Computed values

[r2SCAN] Ba2Sr3Sn4 (No. 14): minimum Sn–Sn interatomic distance = 2.90 angstrom, Sr–Sn nearest-neighbor distance = 3.40 angstrom, Ba–Sn nearest-neighbor distance = 3.60 angstrom
[r2SCAN] Pd8SiBi2 (No. 12): Pd–Si nearest-neighbor distance = 2.32 angstrom, Pd–Bi nearest-neighbor distance = 2.77 angstrom
[r2SCAN] HfAsH (No. 187): Hf–H nearest-neighbor distance = 2.08 angstrom, Hf–As nearest-neighbor distance = 2.75 angstrom
[r2SCAN+rVV10] Cr4VTe8 (No. 164): Cr–Te nearest-neighbor distance = 2.71 angstrom, V–Te nearest-neighbor distance = 2.76 angstrom
[r2SCAN+rVV10] NaSr2InCl6 (No. 146): Na–Cl nearest-neighbor distance = 2.82 angstrom, Sr–Cl nearest-neighbor distance = 2.85 angstrom, In–Cl nearest-neighbor distance = 3.06 angstrom
[r2SCAN+rVV10] K2Cr2AsSe6 (C2/m): Cr–Se nearest-neighbor distance = 2.53 angstrom, As–Se nearest-neighbor distance = 2.61 angstrom, K–Se nearest-neighbor distance = 3.24 angstrom
[r2SCAN] Ba6PdPtIn (No. 149): Ba–Pt nearest-neighbor distance = 3.15 angstrom, Ba–Pd nearest-neighbor distance = 3.18 angstrom, Ba–In nearest-neighbor distance = 3.56 angstrom
[r2SCAN] MgPd3Cu2 (P-3m1): Pd–Cu nearest-neighbor distance = 2.57 angstrom, Mg–Pd nearest-neighbor distance = 2.62 angstrom
[r2SCAN+rVV10] IBrCl5 (No. 5): I–Cl nearest-neighbor distance = 2.35 angstrom, Br–Cl nearest-neighbor distance = 2.39 angstrom
[r2SCAN] NbVAs (No. 62): V–As nearest-neighbor distance = 2.46 angstrom, Nb–As nearest-neighbor distance = 2.65 angstrom
[r2SCAN] MgZr2Ir2 (P4/mbm): Zr–Ir nearest-neighbor distance = 2.73 angstrom, Mg–Ir nearest-neighbor distance = 2.99 angstrom
[r2SCAN] Y5NiSe4 (No. 87): Y–Ni nearest-neighbor distance = 2.65 angstrom, Y–Se nearest-neighbor distance = 2.87 angstrom
[r2SCAN] Cu2Zn3 (No. 43): Cu–Zn nearest-neighbor distance = 2.50 angstrom
[r2SCAN] Nb14MoRh (No. 123): Nb–Mo nearest-neighbor distance = 2.81 angstrom, minimum Nb–Nb interatomic distance = 2.82 angstrom, Nb–Rh nearest-neighbor distance = 2.82 angstrom
[r2SCAN+rVV10] UOI (No. 12): U–O nearest-neighbor distance = 2.33 angstrom, U–I nearest-neighbor distance = 3.15 angstrom
[r2SCAN] Mg8Au2In (Imm2): Mg–Au nearest-neighbor distance = 2.74 angstrom, Mg–In nearest-neighbor distance = 2.90 angstrom
[r2SCAN] V4InAlN2 (P-6m2): V–N nearest-neighbor distance = 2.01 angstrom, V–Al nearest-neighbor distance = 2.74 angstrom, V–In nearest-neighbor distance = 2.90 angstrom
[r2SCAN+U] NaVH3BP2O10 (C2/c): H–O nearest-neighbor distance = 0.97 angstrom, B–O nearest-neighbor distance = 1.46 angstrom, P–O nearest-neighbor distance = 1.52 angstrom, V–O nearest-neighbor distance = 1.98 angstrom, Na–O nearest-neighbor distance = 2.48 angstrom
[r2SCAN+rVV10] K3Tl2PaSe6 (No. 12): Pa–Se nearest-neighbor distance = 2.79 angstrom, Tl–Se nearest-neighbor distance = 3.03 angstrom, K–Se nearest-neighbor distance = 3.23 angstrom
[r2SCAN] Mg2Pd3Ga2 (No. 12): Pd–Ga nearest-neighbor distance = 2.49 angstrom, Mg–Pd nearest-neighbor distance = 2.67 angstrom
[r2SCAN] MgRh2Bi2 (No. 59): Rh–Bi nearest-neighbor distance = 2.76 angstrom, Mg–Rh nearest-neighbor distance = 2.80 angstrom
[r2SCAN] Ti12PdAl3 (No. 123): minimum Ti–Ti interatomic distance = 2.83 angstrom, Ti–Al nearest-neighbor distance = 2.84 angstrom, Ti–Pd nearest-neighbor distance = 2.85 angstrom
[r2SCAN+rVV10] RbScGeS4 (P21/m): Ge–S nearest-neighbor distance = 2.17 angstrom, Sc–S nearest-neighbor distance = 2.55 angstrom, Rb–S nearest-neighbor distance = 3.13 angstrom
[r2SCAN+rVV10] SrNdAuTe3 (No. 63): Au–Te nearest-neighbor distance = 2.77 angstrom, Nd–Te nearest-neighbor distance = 3.17 angstrom, Sr–Te nearest-neighbor distance = 3.36 angstrom
[r2SCAN] PaCo2Ni (P4/mmm): Co–Ni nearest-neighbor distance = 2.66 angstrom, Pa–Co nearest-neighbor distance = 2.66 angstrom
[r2SCAN+rVV10] NiFeSe4 (No. 12): Ni–Se nearest-neighbor distance = 2.38 angstrom, Fe–Se nearest-neighbor distance = 2.39 angstrom
[r2SCAN+rVV10] KTe2F9 (No. 2): Te–F nearest-neighbor distance = 1.88 angstrom, K–F nearest-neighbor distance = 2.67 angstrom
[r2SCAN] CaZnGe (No. 129): Zn–Ge nearest-neighbor distance = 2.64 angstrom, Ca–Ge nearest-neighbor distance = 3.08 angstrom
[r2SCAN] BaCu5AgP2 (No. 123): Cu–P nearest-neighbor distance = 2.28 angstrom, Cu–Ag nearest-neighbor distance = 2.62 angstrom, Ba–P nearest-neighbor distance = 3.46 angstrom
[r2SCAN+rVV10] CsPbPSe4 (No. 11): P–Se nearest-neighbor distance = 2.20 angstrom, Pb–Se nearest-neighbor distance = 3.01 angstrom, Cs–Se nearest-neighbor distance = 3.56 angstrom
[r2SCAN] Ti3V3Pd2 (No. 155): Ti–V nearest-neighbor distance = 2.47 angstrom, Ti–Pd nearest-neighbor distance = 2.75 angstrom
[r2SCAN] MgNiCu2 (No. 123): minimum Cu–Cu interatomic distance = 2.58 angstrom, Mg–Ni nearest-neighbor distance = 2.58 angstrom